First-principles data

Calculations on Rh₂PtSn₂ intermetallic (space group Cmc2₁) with DFT (r2SCAN) yield a number of electrons in occupied 4d states per Rh atom of 8.5, a rhodium 4d band centre (filled states only, Fermi level at zero) of -2.42 eV, a number of electrons in occupied 5d states per Pt atom of 9.1, a platinum 5d band centre (filled states only, Fermi level at zero) of -3.66 eV, a number of electrons in occupied 5s states per Sn atom of 1.3 and a tin 5s band centre (filled states only, Fermi level at zero) of -8.35 eV.

Calculations on NaTl2InBr4 (space group P2/m) with r²SCAN+rVV10 yield a number of electrons in occupied 6s states per Tl atom of 1.9, a thallium 6s band centre (filled states only, valence band top at zero) of -4.98 eV, a number of electrons in occupied 6p states per Tl atom of 0.8, a number of electrons in occupied 5s states per In atom of 1.9, an indium 5s band centre (filled states only, valence band top at zero) of -2.93 eV and a number of electrons in occupied 5p states per In atom of 0.9.

With DFT (r2SCAN), we obtain for Ti₆ZnSn intermetallic (space group P6̄m2) a number of electrons in occupied 5p states per Sn atom of 3.3 and a tin 5p band centre (filled states only, Fermi level at zero) of -3.20 eV.

Calculations on barium gadolinium chloride (BaGd₂Cl₈) (space group C2/m) with r²SCAN+rVV10 yield a number of electrons in occupied 5p states per Ba atom of 6.0, a barium 5p band centre (filled states only, valence band top at zero) of -11.21 eV, a number of electrons in occupied 5d states per Gd atom of 1.6, a number of electrons in occupied 4f states per Gd atom of 7.1, a gadolinium 4f band centre (filled states only, valence band top at zero) of -3.77 eV and a number of electrons in occupied 3p states per Cl atom of 5.5.

Calculations on MgSbSe₂Br (space group C2/m) with r²SCAN+rVV10 yield a number of electrons in occupied 5s states per Sb atom of 1.9, an antimony 5s band centre (filled states only, valence band top at zero) of -8.05 eV, a number of electrons in occupied 5p states per Sb atom of 2.4, a number of electrons in occupied 4p states per Se atom of 4.7, a selenium 4p band centre (filled states only, valence band top at zero) of -2.34 eV and a number of electrons in occupied 4p states per Br atom of 5.7.

With DFT (r2SCAN), we obtain for Sc₃RhPdGa₃Ge (space group P6̄) a number of electrons in occupied 4s states per Ga atom of 1.2, a gallium 4s band centre (filled states only, Fermi level at zero) of -6.69 eV, a number of electrons in occupied 4p states per Ga atom of 2.3, a gallium 4p band centre (filled states only, Fermi level at zero) of -3.09 eV, a number of electrons in occupied 4s states per Ge atom of 1.3 and a germanium 4s band centre (filled states only, Fermi level at zero) of -8.88 eV.

Calculations on lithium aluminum niobium oxide (Li₄AlNbO₆) (space group C2) with DFT (r2SCAN) yield a number of electrons in occupied 3p states per Al atom of 0.6, an aluminum 3p band centre (filled states only, valence band top at zero) of -3.53 eV, a number of electrons in occupied 4d states per Nb atom of 2.6, a niobium 4d band centre (filled states only, valence band top at zero) of -3.56 eV, a number of electrons in occupied 2p states per O atom of 5.1 and an oxygen 2p band centre (filled states only, valence band top at zero) of -1.89 eV.

Calculations on C₁₆H₁₀O₅ (space group Pc) with r²SCAN+rVV10 yield a number of electrons in occupied 2p states per C atom of 2.7, a carbon 2p band centre (filled states only, valence band top at zero) of -4.56 eV, a number of electrons in occupied 1s states per H atom of 0.7, a hydrogen 1s band centre (filled states only, valence band top at zero) of -5.21 eV, a number of electrons in occupied 2p states per O atom of 4.5 and an oxygen 2p band centre (filled states only, valence band top at zero) of -3.59 eV.

Calculations on Sc₂Cu₂Al intermetallic (space group P4/mbm) with DFT (r2SCAN) yield a number of electrons in occupied 3d states per Sc atom of 1.9, a scandium 3d band centre (filled states only, Fermi level at zero) of -1.91 eV, a number of electrons in occupied 3d states per Cu atom of 9.7, a copper 3d band centre (filled states only, Fermi level at zero) of -3.57 eV, a number of electrons in occupied 3p states per Al atom of 2.7 and an aluminum 3p band centre (filled states only, Fermi level at zero) of -2.35 eV.

Calculations on Li₂PbGeBr₆ (space group R3) with r²SCAN+rVV10 yield a number of electrons in occupied 4p states per Br atom of 5.5 and a bromine 4p band centre (filled states only, valence band top at zero) of -2.03 eV.

Calculations on GaSi₃C₃N (space group Pm) with DFT (r2SCAN) yield a number of electrons in occupied 2p states per C atom of 3.8, a carbon 2p band centre (filled states only, valence band top at zero) of -3.26 eV, a number of electrons in occupied 2p states per N atom of 4.3 and a nitrogen 2p band centre (filled states only, valence band top at zero) of -4.39 eV.

With DFT (r2SCAN), we obtain for Y₂Pt₃Sn₅ intermetallic (space group Ibam) a number of electrons in occupied 4d states per Y atom of 2.1, an yttrium 4d band centre (filled states only, Fermi level at zero) of -2.68 eV, a number of electrons in occupied 5d states per Pt atom of 9.0, a platinum 5d band centre (filled states only, Fermi level at zero) of -4.21 eV, a number of electrons in occupied 5s states per Sn atom of 1.4 and a tin 5s band centre (filled states only, Fermi level at zero) of -8.25 eV.